First-principles data

Q: What does r2SCAN meta-GGA give for YbP5 in P21?
A: The elastic constant (C44) is 38.3 GPa, the elastic constant (C55) is 43.6 GPa, the elastic constant (C66) is 33.0 GPa, the elastic constant (C15) is -5.4 GPa, the elastic constant (C25) is -1.3 GPa and the elastic constant (C35) is -8.7 GPa.